DFT results

With r2SCAN+rVV10, we obtain for AuSeO3 (space group P-1, #2) an elastic constant C11 of 70.1 GPa, an elastic constant C12 of 14.6 GPa, an elastic constant C13 of 18.2 GPa, an elastic constant C22 of 30.9 GPa, an elastic constant C23 of 15.4 GPa and an elastic constant C33 of 41.7 GPa. With r2SCAN+rVV10, we obtain for C14H30N8O4Pt (space group P-1) an elastic constant C11 of 26.7 GPa, an elastic constant C12 of 8.6 GPa, an elastic constant C13 of 15.5 GPa, an elastic constant C22 of 47.9 GPa, an elastic constant C23 of 11.5 GPa and an elastic constant C33 of 26.6 GPa. With r2SCAN+rVV10, we obtain for C4H9NOS2 (space group P-1, #2) an elastic constant C44 of 9.0 GPa, an elastic constant C55 of 2.5 GPa, an elastic constant C66 of 9.2 GPa, an elastic constant C14 of 0.9 GPa, an elastic constant C15 of -2.3 GPa and an elastic constant C16 of -2.5 GPa. With r2SCAN, we obtain for Al14Ca13 (space group C2/m, #12) an elastic constant C44 of 35.7 GPa, an elastic constant C55 of 30.0 GPa, an elastic constant C66 of 30.4 GPa, an elastic constant C15 of 3.3 GPa, an elastic constant C25 of 3.6 GPa and an elastic constant C35 of -1.6 GPa. Calculations on SrSi23 (space group Pm-3n, #223) with r2SCAN yield an elastic constant C11 of 146 GPa, an elastic constant C12 of 51.6 GPa and an elastic constant C44 of 59.4 GPa. Calculations on W4V5 (space group P-3m1, #164) with r2SCAN yield an elastic constant C11 of 296 GPa, an elastic constant C12 of 205 GPa, an elastic constant C13 of 225 GPa, an elastic constant C33 of 319 GPa, an elastic constant C44 of 63.7 GPa and an elastic constant C14 of -25.5 GPa. With r2SCAN, we obtain for FeLaSi2 (space group P2_1/m, #11) an elastic constant C44 of 70.3 GPa, an elastic constant C55 of 69.0 GPa, an elastic constant C66 of 61.0 GPa, an elastic constant C15 of -11.2 GPa, an elastic constant C25 of 16.1 GPa and an elastic constant C35 of -17.0 GPa. With r2SCAN, we obtain for CaSnAs2O8 (space group C2/m, #12) an elastic constant C11 of 82.1 GPa, an elastic constant C12 of 47.6 GPa, an elastic constant C13 of 31.9 GPa, an elastic constant C22 of 215 GPa, an elastic constant C23 of 55.5 GPa and an elastic constant C33 of 111 GPa.